Simulation summary

Cs₂PdF₃Br [Amm2] by DFT-HSE06 => longest Pd bond length in the first coordination shell 2.014 Å
ZrNbWPd [Immm] by DFT-r2SCAN => longest Pd bond length in the first coordination shell 3.411 Å
PdNi₂AgSn₂ [Cmmm] by DFT-r2SCAN => longest Pd bond length in the first coordination shell 2.740 Å